{"compound": "orthorhombic V3Mn4Al", "space_group": "No. 47", "method": "r2SCAN meta-GGA", "Re(ε) at 633 nm": 6.4, "imaginary permittivity ε″ at 633 nm": 23}